DFT results

Q: What does PBEsol give for Rb2CdFCl3 in Immm, No. 71?
A: The unit cell volume is 378.1 Å³ and the number of atoms in the cell is 14.

Task: estimate the r2SCAN result for Li2HgCr2O8 in C2/m.
Answer: unit-cell volume (Z = 2) 319.5 Å³

Task: estimate the LDA result for TlInBi2 in P4/mmm, No. 123.
Answer: volume of the unit cell 115.3 Å³, number of atoms in the cell 4 and volume per atom 28.83 Å³

Q: What does PBEsol give for Ni3Sb in Pm-3m?
A: The unit cell volume (Z = 1) is 49.86 Å³.

Q: What does r2SCAN+rVV10 give for Tl2MnVCl6 in Fm-3m, No. 225?
A: The unit-cell volume is 966.0 Å³ and the number of atoms in the cell is 40.

Task: estimate the r2SCAN result for LaAg4Zn2 in I4/mmm, No. 139.
Answer: conventional cell volume (14 atoms) 266.5 Å³ and volume per atom 19.04 Å³

Q: What does r2SCAN give for HfZrNiAs in P21/m, No. 11?
A: The cell volume V (8 atoms) is 138.8 Å³.

Task: estimate the revPBE result for Sm2Ti2O5S2 in I4/mmm, No. 139.
Answer: unit cell volume (22 atoms) 348.3 Å³ and volume per atom 15.83 Å³

Q: What does r2SCAN give for Ga2AlBAs4 in Cm, No. 8?
A: The conventional cell volume (Z = 2) is 325.7 Å³.

Task: estimate the PBEsol result for NbRuCoAl in F-43m, No. 216.
Answer: cell volume V (Z = 4) 218.6 Å³

Q: What does HSE06+D3 give for WTe2 in P63/mmc, No. 194?
A: The volume of the unit cell is 137.9 Å³ and the number of atoms in the cell is 6.

Q: What does LDA give for Mo6AlGe in Pm-3, No. 200?
A: The unit cell volume (Z = 1) is 116.4 Å³.

Q: What does r2SCAN give for MgCoIrSn in F-43m, No. 216?
A: The cell volume (16 atoms) is 244.5 Å³.

Task: estimate the r2SCAN result for Rh2ZnB in R3m.
Answer: cell volume (hexagonal axes, 12 atoms) 148.0 Å³

Q: What does rMS-RPBEl give for In2Al2SbAs3 in Cmmm, No. 65?
A: The unit cell volume is 354.3 Å³ and the number of formula units Z is 2.

Task: estimate the PBEsol+D3(BJ) result for KNa2As in Fm-3m.
Answer: cell volume V 364.1 Å³ and number of atoms in the cell 16

Q: What does r2SCAN give for Ba2NpTaO6 in C2/m, No. 12?
A: The cell volume is 316.4 Å³, the number of atoms in the cell is 20 and the volume per atom is 15.82 Å³.

Q: What does SevenNet-l3i5 (machine-learned potential) give for InGa2 in I4/mmm, No. 139 (remark: doubtful: it relaxed to a cell whose proportions differ from the given one's by over 8%)?
A: The unit-cell volume (Z = 2) is 133.0 Å³.

Task: estimate the r2SCAN result for ZrPtGa in P-62m, No. 189.
Answer: conventional cell volume (Z = 3) 158.3 Å³

Task: estimate the r2SCAN result for LaIrGe in I41md, No. 109.
Answer: unit cell volume 272.6 Å³ and number of atoms in the cell 12

Q: What does r2SCAN give for Ruddlesden-Popper SrLa2Al2O7?
A: The unit cell volume is 289.7 Å³ and the number of formula units Z is 2.

Task: estimate the MACE-MPA-0+D3(BJ) (machine-learned potential) result for PbGe2SiO8 in P3m1, No. 156.
Answer: conventional cell volume 275.7 Å³ and number of formula units Z 1

Q: What does r2SCAN give for WIr8Tl in Cmmm, No. 65?
A: The volume of the conventional unit cell (Z = 4) is 650.4 Å³.

Q: What does PBEsol give for RbLiCdO2 in C2/m, No. 12?
A: The cell volume is 320.1 Å³ and the number of atoms in the cell is 20.

Q: What does r2SCAN+rVV10 give for NaAg2SI in Amm2, No. 38?
A: The volume of the unit cell is 478.0 Å³, the number of atoms in the cell is 20 and the volume per atom is 23.90 Å³.

Q: What does MACE-MPA-0 (machine-learned potential) give for CuCr5Se8 in F-43m?
A: The volume of the unit cell is 1177 Å³ and the number of formula units Z is 4.

Q: What does EDIP (force field) give for c-Si?
A: The unit-cell volume is 160.1 Å³ and the number of atoms in the cell is 8.

Q: What does HSE06 give for Rb2BrI in R-3m, No. 166?
A: The volume of the unit cell (hexagonal axes) is 562.5 Å³ and the number of formula units Z is 3.

Task: estimate the r2SCAN result for Mg2Cd3Se2Te3 in Imm2, No. 44.
Answer: volume of the unit cell 637.3 Å³ and number of formula units Z 2

Task: estimate the r2SCAN result for AgGa2PSe2 in I-4m2, No. 119.
Answer: conventional cell volume (12 atoms) 278.9 Å³

Task: estimate the PBE+U result for Gd3IrNi in C2/m.
Answer: unit cell volume 478.8 Å³, number of atoms in the cell 20 and volume per atom 23.94 Å³

Q: What does PBEsol+D3 give for CuSbN2 in I-42d, No. 122?
A: The volume of the unit cell is 212.0 Å³, the number of formula units Z is 4 and the volume per atom is 13.25 Å³.